According to r2SCAN meta-GGA, ordered Ba0.5Sr0.5In (Fm-3m) has a 450 nm reflectance of 64 %, a 550 nm reflectance of 63 %, a 633 nm reflectance of 59 % and a 650 nm reflectance of 58 %. According to r2SCAN meta-GGA, CaNiPdGa2 intermetallic (I-4m2) has a 450 nm reflectance of 54 %, a 550 nm reflectance of 62 %, a 633 nm reflectance of 63 % and a 650 nm reflectance of 64 %. At the r²SCAN+rVV10 level, ScTeS (Cmcm) shows a 450 nm reflectance of 29 %, a 550 nm reflectance of 34 %, a 633 nm reflectance of 31 % and a 650 nm reflectance of 31 %. According to r2SCAN meta-GGA, the magnesium palladium antimonide MgPd2Sb2 (Pmmn) has a 450 nm reflectance of 44 %, a 550 nm reflectance of 50 %, a 633 nm reflectance of 58 % and a 650 nm reflectance of 61 %. At the r2SCAN meta-GGA level, LaNi5Ge3 (Cmcm) shows a 450 nm reflectance of 45 %, a 550 nm reflectance of 52 %, a 633 nm reflectance of 56 % and a 650 nm reflectance of 57 %. At the r²SCAN+rVV10 level, Y5AsTe4 (I4/mmm) shows a 450 nm reflectance of 24 %, a 550 nm reflectance of 21 %, a 633 nm reflectance of 23 % and a 650 nm reflectance of 25 %. At the r2SCAN meta-GGA level, the holmium ruthenium germanide HoRuGe (Pnma) shows a 450 nm reflectance of 46 %, a 550 nm reflectance of 46 %, a 633 nm reflectance of 49 % and a 650 nm reflectance of 50 %. According to r2SCAN meta-GGA, Ca2ScIn3 intermetallic (Cmmm) has a 450 nm reflectance of 60 %, a 550 nm reflectance of 62 %, a 633 nm reflectance of 58 % and a 650 nm reflectance of 58 %. According to r2SCAN meta-GGA, LaZrAu2Ga2 intermetallic (P-6m2) has a 450 nm reflectance of 48 %, a 550 nm reflectance of 50 %, a 633 nm reflectance of 47 % and a 650 nm reflectance of 47 %. At the r2SCAN meta-GGA level, Ni4AuIn intermetallic (F-43m) shows a 450 nm reflectance of 52 %, a 550 nm reflectance of 63 %, a 633 nm reflectance of 65 % and a 650 nm reflectance of 65 %. According to r2SCAN meta-GGA, Ta2Nb2Ru (I4/mmm) has a 450 nm reflectance of 56 %, a 550 nm reflectance of 62 %, a 633 nm reflectance of 64 % and a 650 nm reflectance of 65 %. According to r2SCAN meta-GGA, Ca3Cu7Al2 intermetallic (R-3m) has a 450 nm reflectance of 58 %, a 550 nm reflectance of 68 %, a 633 nm reflectance of 68 % and a 650 nm reflectance of 71 %. According to r2SCAN meta-GGA, Nb10Ge6P (P-31m) has a 450 nm reflectance of 48 %, a 550 nm reflectance of 51 %, a 633 nm reflectance of 57 % and a 650 nm reflectance of 58 %. According to r2SCAN meta-GGA, Sc2RuAu intermetallic (Fm-3m) has a 450 nm reflectance of 41 %, a 550 nm reflectance of 41 %, a 633 nm reflectance of 47 % and a 650 nm reflectance of 49 %. At the r2SCAN meta-GGA level, Sm2Tl intermetallic (Pmmn) shows a 450 nm reflectance of 46 %, a 550 nm reflectance of 50 %, a 633 nm reflectance of 51 % and a 650 nm reflectance of 51 %. According to r2SCAN meta-GGA, La6CO5 (C2/m) has a 450 nm reflectance of 12 %, a 550 nm reflectance of 30 %, a 633 nm reflectance of 35 % and a 650 nm reflectance of 40 %. According to r²SCAN+rVV10, AgIn3Sn2Se8 (R3m) has a 450 nm reflectance of 29 %, a 550 nm reflectance of 28 %, a 633 nm reflectance of 26 % and a 650 nm reflectance of 26 %. At the r2SCAN meta-GGA level, cubic BaNbO3 shows a 450 nm reflectance of 7 %, a 550 nm reflectance of 1 %, a 633 nm reflectance of 74 % and a 650 nm reflectance of 79 %. At the r²SCAN+rVV10 level, Bi3As (Pmm2) shows a 450 nm reflectance of 75 %, a 550 nm reflectance of 76 %, a 633 nm reflectance of 73 % and a 650 nm reflectance of 72 %. According to r2SCAN meta-GGA, the scandium platinum zinc silicide Sc3PtZn3Si2 (P-62m) has a 450 nm reflectance of 51 %, a 550 nm reflectance of 49 %, a 633 nm reflectance of 51 % and a 650 nm reflectance of 51 %. At the r2SCAN meta-GGA level, Mg12InSn3 intermetallic (P4/mmm) shows a 450 nm reflectance of 76 %, a 550 nm reflectance of 77 %, a 633 nm reflectance of 74 % and a 650 nm reflectance of 72 %. At the r2SCAN meta-GGA level, NbCoRuIn (F-43m) shows a 450 nm reflectance of 59 %, a 550 nm reflectance of 55 %, a 633 nm reflectance of 50 % and a 650 nm reflectance of 50 %. According to r2SCAN meta-GGA, LaRh6GeSb3 (P-6m2) has a 450 nm reflectance of 50 %, a 550 nm reflectance of 53 %, a 633 nm reflectance of 52 % and a 650 nm reflectance of 51 %. At the r2SCAN meta-GGA level, WRhPt6 intermetallic (I4/mmm) shows a 450 nm reflectance of 66 %, a 550 nm reflectance of 70 %, a 633 nm reflectance of 71 % and a 650 nm reflectance of 71 %. At the r2SCAN meta-GGA level, the vanadium iridium germanide VIrGe (P-6m2) shows a 450 nm reflectance of 57 %, a 550 nm reflectance of 49 %, a 633 nm reflectance of 53 % and a 650 nm reflectance of 53 %. At the r2SCAN meta-GGA level, the yttrium gold antimonide Y5Au2Sb (I4/mcm) shows a 450 nm reflectance of 35 %, a 550 nm reflectance of 44 %, a 633 nm reflectance of 50 % and a 650 nm reflectance of 51 %. At the r2SCAN meta-GGA level, Ca2Au3Ga (Cm) shows a 450 nm reflectance of 56 %, a 550 nm reflectance of 49 %, a 633 nm reflectance of 54 % and a 650 nm reflectance of 54 %. At the r2SCAN meta-GGA level, Sc2PdCu intermetallic (Fm-3m) shows a 450 nm reflectance of 24 %, a 550 nm reflectance of 38 %, a 633 nm reflectance of 56 % and a 650 nm reflectance of 59 %. According to r2SCAN meta-GGA, BaPtIn4 intermetallic (Cmcm) has a 450 nm reflectance of 59 %, a 550 nm reflectance of 65 %, a 633 nm reflectance of 70 % and a 650 nm reflectance of 70 %. According to r²SCAN+rVV10, La4Sb2AsP (P2/m) has a 450 nm reflectance of 38 %, a 550 nm reflectance of 31 %, a 633 nm reflectance of 33 % and a 650 nm reflectance of 33 %. According to r²SCAN+rVV10, ordered Hf0.25Zr0.75Bi (Pmmn) has a 450 nm reflectance of 51 %, a 550 nm reflectance of 52 %, a 633 nm reflectance of 52 % and a 650 nm reflectance of 52 %. According to r2SCAN meta-GGA, Ca5YZn6 intermetallic (Cmmm) has a 450 nm reflectance of 56 %, a 550 nm reflectance of 48 %, a 633 nm reflectance of 48 % and a 650 nm reflectance of 49 %.